## rhombohedral Cu2AuBa (space group R-3m, #166)
DFT (PBEsol) results
remark: without LO-TO splitting
highest Γ-point phonon frequency: 187 1/cm

## triclinic C14H28CoN2O12 (space group P-1, #2)
r²SCAN+U+rVV10 results
conduction-band effective mass: 9.20 m₀

## orthorhombic MgLi2Br4 (space group Cmmm, #65), Mn(Mg)
r²SCAN with HSE06 band edges results
E(2+/+) - E_VBM: 0.49 eV
E_CBM - E(2+/+): 5.31 eV
E(+/0) - E_VBM: 1.12 eV
donor ionization energy (+/0): 4.69 eV
acceptor ionization energy (0/−): 5.77 eV
E_CBM - E(0/−): 0.04 eV

## monoclinic Cr6P7O24 (space group P2_1/m, #11)
r²SCAN+U results
crystal density: 3.44 g/cm³

## trigonal Ag3Pd2Mg4 (space group P-3m1, #164)
r2SCAN meta-GGA results
main component Vzz of the EFG tensor at Pd: -3.25 ×10²¹ V/m²
asymmetry parameter η of the Pd EFG tensor: 0.00
magnitude of CQ(Pd): 51.9 MHz
Pd NQR frequency ν_NQR (highest line): 15.6 MHz

## rhombohedral PtMnF6 (space group R-3, #148), T/K = 300
r²SCAN+U results
phonon frequency below which 50% of the heat is carried: 51 1/cm
phonon frequency below which 90% of the heat is carried: 126 1/cm

## hexagonal Ni4FeLa (space group P-6m2, #187)
r2SCAN meta-GGA results
occupation n_5d per La atom: 2.6
occupied La 5d band center relative to the Fermi level: -2.97 eV
occupation n_4f per La atom: 0.3
occupied La 4f band center relative to the Fermi level: -1.95 eV
occupation n_3d per Fe atom: 6.6
occupied Fe 3d band center relative to the Fermi level: -3.36 eV

## orthorhombic lanthanum rhodium oxide (space group Pnma, #62)
r2SCAN meta-GGA results
main component Vzz of the EFG tensor at La: -10.1 ×10²¹ V/m²
asymmetry parameter η of the La EFG tensor: 0.39
magnitude of CQ(La): 50.3 MHz
La NQR frequency ν_NQR (highest line): 10.6 MHz
main component Vzz of the EFG tensor at Rh: -1.87 ×10²¹ V/m²
asymmetry parameter η of the Rh EFG tensor: 0.70

## hexagonal zirconium(IV) selenide (space group P6_3/mmc, #194)
r²SCAN+rVV10 results
energy spacing of the two uppermost valence bands: 0.02 eV

## SrTaIr2Al (space group I-4m2)
r2SCAN meta-GGA results
calculated Eg^SOC: 0.00 eV

## hexagonal Ni3GeTe2 (space group P6_3/mmc, #194)
HSE06 hybrid DFT results
calculated Eg: 0.00 eV

## tetragonal SnInRh (space group I4/mmm, #139)
r2SCAN meta-GGA results
NN Rh–In separation: 2.73 Å
NN Rh–Sn separation: 2.75 Å

## trigonal Ni2ScLaSi2 (space group P-3m1, #164)
r2SCAN meta-GGA results
bare plasma frequency ωpl: 3.87 eV
rms electron group velocity at EF: 4.98 ×10⁵ m/s
ρ·λ: 16.9 ×10⁻¹⁶ Ω m²
minimum unscreened plasma frequency: 3.41 eV
maximum Drude plasma frequency: 4.07 eV
product of resistivity and electron mean free path along the most favourable axis: 16.1 ×10⁻¹⁶ Ω m²

## tetragonal Au3Mn (space group I4/mmm, #139)
r2SCAN meta-GGA results
imaginary part of the interband dielectric function at 0.5 eV: 74
imaginary part of the interband dielectric function at 0.75 eV: 41
imaginary part of the interband dielectric function at 1 eV: 29
imaginary part of the interband dielectric function at 1.25 eV: 26
imaginary part of the interband dielectric function at 1.5 eV: 19
imaginary part of the interband dielectric function at 2 eV: 17

## tetragonal CdHgTe2 (space group I-42d, #122)
r²SCAN+rVV10 and r²SCAN results
remark: signs depend on the cell's orientation
piezoelectric strain coefficient d14: 4.2 pC/N
piezoelectric strain coefficient d36: 4.0 pC/N

## rhombohedral SiCl3 (space group R-3, #148), under 8 GPa pressure
rVV10 results
mean atomic volume: 21.1 Å3/atom

## rhombohedral CoV3Ta2 (space group R-3m, #166), spin-restricted
r2SCAN meta-GGA results
crystal density: 11.12 g/cm³
cohesive energy Ec: 5.93 eV atom⁻¹
D(EF): 1.173 per eV per atom

## cubic HgKRbTe (space group F-43m, #216), Ba(K), on 1 of 8 sublattice sites
r2SCAN meta-GGA results
length of lattice vector a: 8.497 Å
average distance from the impurity site to the 8 nearest atoms: 3.616 Å
change in average atomic volume: 1.064 %

## tetragonal HgSr2S3 (space group I4/mmm, #139)
r²SCAN+rVV10 results
enthalpy of formation: -1.63 eV atom⁻¹

## baddeleyite-type hafnium dioxide, Zr(Hf)–Si(Hf)
r2SCAN meta-GGA results
remark: some electrons of Si_Hf–Zr_Hf(-2) may be the host's own
E(−/2−) - E_VBM: 4.30 eV

## tetragonal Au3Zr2Al (space group P4/mmm, #123), with the lattice vectors of MgZr2Au3
r2SCAN meta-GGA results
density of states within about 0.2 eV of the Fermi energy: 0.730 states/eV per atom
directionally averaged bare plasma frequency: 6.077 eV
bare in-plane plasma frequency ωp,ab: 6.661 eV
orientation-averaged ρλ product: 8.678 10⁻¹⁶ Ω m²
in-plane ρλ product: 7.055 10⁻¹⁶ Ω m²
ρλ figure of merit for c-axis transport: 16.07 10⁻¹⁶ Ω m²

## monoclinic AuNiY2 (space group P2_1/m, #11)
r2SCAN meta-GGA results
C11: 119 GPa
C12: 82.2 GPa
C13: 67.4 GPa
C22: 111 GPa
C23: 76.4 GPa
C33: 102 GPa

## Y6SbS5 (space group C2/m)
r2SCAN meta-GGA results
visible light transmittance of a 10 nm film: 76 %
width of the hyperbolic region: 0.00 eV
mean imaginary dielectric constant ε₂ due to interband transitions at wavelengths of 800 to 2500 nm: 23

## hexagonal cesium trifluorozincate (space group P6_3/mmc, #194)
r2SCAN meta-GGA results
magnitude of CQ(Zn): 6.08 MHz
Zn NQR frequency ν_NQR (highest line): 1.82 MHz
main component Vzz of the EFG tensor at F: -5.44 ×10²¹ V/m²
asymmetry parameter η of the F EFG tensor: 0.01

## C2/m NbAs2(001) on F-43m SiGe(110)
r²SCAN+rVV10 results
shortest interfacial contact distance: 2.53 Å
dipole-induced potential shift at the interface: -1.01 eV

## monoclinic AlPd8Mg2 (space group C2/m, #12)
r2SCAN meta-GGA results
ρλ product along the least favorable axis: 26.0 ×10⁻¹⁶ Ω m²

## tetragonal AlZnY6 (space group I4/mmm, #139)
r2SCAN meta-GGA results
net magnetic moment μ: 0.00 μB/atom

## orthorhombic PdCo2Cs2Se4 (space group Fmmm, #69)
r²SCAN+rVV10 results
maximum spin moment within an atomic sphere: 1.23 Bohr magnetons
average spin splitting within 1 eV below the valence band maximum: 0.092 eV
average spin splitting within 1 eV above the conduction band minimum: 0.071 eV
stabilization energy of the best altermagnetic state over the best competing magnetic state: -0.1 meV per magnetic atom

## tetragonal Ga3In5Te20 (space group I-4, #82)
r²SCAN+rVV10 results
mean atomic volume: 33.3 Å3/atom

## CeOSe (space group P4/nmm)
r²SCAN shifted to the HSE06 gap results
n⊥c (λ = 589 nm): 2.54
refractive index nc at 589 nm: 2.74

## orthorhombic thallium gallium ditelluride (space group Ama2, #40)
DFT-LDA results
remark: doubtful: it includes the strain energy of another functional's geometry
enthalpy of formation: -0.11 eV atom⁻¹

## orthorhombic TcWTaC2N (space group Amm2, #38), (001)-oriented surface
DFT (PBEsol) results
surface formation energy: 2.42 J/m2